DFT results

We ran r²SCAN on TcAg₂F₇ in C2/c, #15 and found that its conventional cell volume (Z = 4) is 553.6 Å³.
We ran GGA-PBEsol on Mn5Pt in P-62m and found that its conventional cell volume (6 atoms) is 66.53 Å³.